crystal & space group & theory & heat of formation [eV per atom] \\
\hline
Pd₃Sr₂Si₅ & Ibam & r2SCAN meta-GGA & -0.66 \\
Ni₂Fe₄Sc₂YSi₆ & I4/mmm & r2SCAN meta-GGA & -0.63 \\